Computed values

With r²SCAN, we obtain for V3Co4Zn (P4/mmm) an average Bader volume of V of 9.8 Å3, an average Bader volume of Co of 13.4 Å3 and an average Bader volume of Zn of 11.7 Å3.

Calculations on holes in Ca2NbO3N (Cmc21) with r2SCAN+SOC (remark: The holes are so heavy that they may hop rather than move in bands, which the calculation assumes) yield a peak τ-scaled power factor σS²/τ at 300 K of 20 ×10¹⁰ W/(m K² s), a peak τ-scaled power factor σS²/τ at 600 K of 30 ×10¹⁰ W/(m K² s) and a peak τ-scaled power factor σS²/τ at 900 K of 30 ×10¹⁰ W/(m K² s).

With r²SCAN, we obtain for Cd2Hg3Zn3Te8 (P3m1) a lowest zone-center optical phonon frequency (negative if imaginary) of 14.19 cm⁻¹, a mean κ_lat (T = 300 K) of 1.149 W/m-K, a lattice contribution to the thermal conductivity normal to the c axis at 300 K of 1.347 W/m-K and an orientation-averaged phonon thermal conductivity at 300 K for isotopically pure material of 1.162 W/m-K.

With r2SCAN+rVV10, we obtain for Ra2GaGeN (P2_1/m) a hole mass along the b-axis of 0.094 m0, an effective hole mass along a direction tilted 2° from the c axis of 1.2 m0 and a valence-band hole effective mass at an angle of 2° to the reciprocal axis a* of 23 m0.

Calculations on ThSiO4 (P21/c) with r²SCAN (remark: without LO-TO splitting) yield a highest phonon wavenumber at q = 0 (without LO–TO splitting) of 989 cm⁻¹.

With r²SCAN, we obtain for SrNi4B4 (P42/n) a density of states at the Fermi energy of 0.39 per eV per atom.

Calculations on K2Cu2USe4 (C2/m) with r2SCAN+rVV10 yield a net magnetic moment μ of 0.00 μ_B/atom.

Calculations on RaZn3O4 (P3_121) with HSE06 yield a calculated bandgap of 2.83 eV.